[r²SCAN] NaBi2OsO6 (R3): volume = 14 Å³/atom
[r²SCAN] VBa3O6 (Cmc21, no. 36): field gradient Vzz (V) = -2.87 ×10²¹ V/m², field gradient's asymmetry (V) = 0.17, quadrupole coupling size (V) = 3.61 MHz, highest NQR line (V) = 0.772 MHz
[r²SCAN] HfNb3Ru4 (Pmmm): mean Bader basin volume (Hf) = 12.3 Å³, mean Bader basin volume (Nb) = 13.5 Å³, mean Bader basin volume (Ru) = 18.9 Å³
[r²SCAN] NbRuSr2O6 (P4/mmm, no. 123): mean field temperature = 682 K, Curie Weiss temperature = 680 K
[HSE06 + SOC] Pd4TiHf2As4 (Pm, no. 6): undoped conductivity over relaxation time (best conducting, 300 K) = 24 ×10¹⁸ per Ω m s, undoped conductivity over relaxation time (best conducting, 600 K) = 26 ×10¹⁸ per Ω m s, undoped conductivity over relaxation time (best conducting, 900 K) = 31 ×10¹⁸ per Ω m s, undoped conductivity over relaxation time (second, 300 K) = 12 ×10¹⁸ per Ω m s, undoped conductivity over relaxation time (second, 600 K) = 15 ×10¹⁸ per Ω m s, undoped conductivity over relaxation time (second, 900 K) = 17 ×10¹⁸ per Ω m s
[r2SCAN+rVV10] MAX-phase Ti2AlN(0001) on a tetragonal YSi2(001) substrate: work of separation = 3.76 J/m², shortest distance across = 2.42 Å, contact potential = 0.38 eV
[r2SCAN+rVV10 shifted to the HSE06 gap] C6H6N2O4 (Pc, no. 7): refractive index at 589 nm (at 6° from a) = 1.69, refractive index at 589 nm (along b) = 1.69, refractive index at 589 nm (nearly perpendicular to the ab plane) = 1.91
[SevenNet-0 (machine-learned potential)] Ru2MnAs (Fm-3m, no. 225) (remark: without LO-TO splitting): top optical phonon = 229 cm-1